{"compound": "ZrTaB2", "space_group": "P4/mmm, #123", "method": "PBEsol", "unit cell volume [Å³]": 51.72, "number of atoms in the cell": 4}
{"compound": "NdAlO3", "space_group": "R-3c, #167", "method": "RPBE", "unit-cell volume (hexagonal axes, 30 atoms) [Å³]": 335.1, "volume per atom [Å³]": 11.17}
{"compound": "ordered Cd0.5Hg0.5In4Sb4Se", "space_group": "Cm, #8", "method": "PET-OMat-S (machine-learned potential)", "volume of the unit cell [Å³]": 1419, "number of atoms in the cell": 40}
{"compound": "C12H8N2Te4", "space_group": "P-1", "method": "HSE06+D3(BJ)", "unit cell volume [Å³]": 324.7, "number of atoms in the cell": 26}